Calculated properties

| formula | space group | system | method | remark | result |
|---|---|---|---|---|---|
| lithium copper titanium telluride (LiCu3TiTe4) | P-43m, no. 215 | (111) biaxial strain, ε = +1.5% | DFT (PBEsol) | without LO-TO splitting | highest Γ-point phonon frequency 339 cm⁻¹ |
| Rb2MnU2S6 | C2/m | - | r2SCAN+rVV10 | - | abs(m_spin) on Mn (SOC) 4.39 μB; abs(m_spin) on U (SOC) 1.81 μB; net spin magnetisation including spin-orbit coupling 8.76 μB per formula unit |
| Ca-La-Zn-Ga compound CaLaZn2Ga2 | P-3m1, no. 164 | - | r2SCAN meta-GGA | - | ΔHf -0.6 eV per atom |
| C12H12Cl2N2Zn | P21/m | - | r2SCAN+rVV10 | - | formation energy relative to the convex hull 150 meV/atom; cohesive energy of the solid 4.84 eV per atom; D_calc 1.71 g/cm3 |
| scandium hafnium zirconium nitride (ScHf2ZrN4) | P4/mmm, no. 123 | spin-orbit: if heavy | Ziman's formula (on r2SCAN's electron-phonon coupling, with PBEsol's spin-orbit correction) | - | r2SCAN phonon-limited temperature coefficient of resistivity α at 300 K with any correction for spin-orbit coupling 0.430 % per K |
| Ag2CdSiTe3S | Cm, no. 8 | - | r2SCAN+rVV10 | - | elastic constant C46 -0.6 GPa |
| Cr-Mn compound Cr5Mn4 | I4/mmm, no. 139 | - | r2SCAN meta-GGA | - | plasma frequency ωp 3.80 eV; RMS Fermi velocity 3.49 ×10⁵ m/s; ρλ 12.2 ×10⁻¹⁶ Ω m²; lowest free-carrier plasma energy 2.94 eV; largest principal value of ωp 4.17 eV; product of bulk resistivity and mean free path (ρ0λ) along the optimal axis 10.2 ×10⁻¹⁶ Ω m² |
| lanthanum bismuth antimonide (La5Bi4Sb) | I4/m, no. 87 | - | r2SCAN+rVV10 | - | centre of gravity of the occupied Bi 6p states with respect to the Fermi energy -1.66 eV; number of electrons in occupied 5s states per Sb atom 1.5; centre of gravity of the occupied Sb 5s states with respect to the Fermi energy -8.59 eV; number of electrons in occupied 5p states per Sb atom 3.8; centre of gravity of the occupied Sb 5p states with respect to the Fermi energy -1.78 eV |